Computed values

Within r2SCAN, Mo4InB4 in Immm is found to have a total magnetic moment of 0.00 μB per formula unit. Ba4Co6MoO16 in Fmm2 was studied in r2SCAN, where its total magnetic moment equals 0.00 μB per formula unit. VZnC in P4/mmm was studied in r2SCAN, where its total magnetic moment equals 0.00 μB per formula unit. Within r2SCAN, NiMnFeCl<sub>6</sub> in Pnn2 is found to have a total magnetic moment of 0.00 μB per formula unit. Within PBEsol, MnAu<sub>6</sub>Li in C2/m (remark: another spin order may be lower) is found to have a total magnetic moment of 4.39 μB per formula unit. ScTiBeSi<sub>2</sub> in P4/mbm was studied in r2SCAN, where its total magnetic moment equals 0.00 μB per formula unit. Within r²SCAN+U, FeVSbO<sub>6</sub> in P4<sub>2</sub>nm is found to have a total magnetic moment of 0.00 μB per formula unit. Within rSCAN, TiVCo2Sb2 in P-4m2 (remark: another spin order may be lower) is found to have a total magnetic moment of 1.00 μB per formula unit.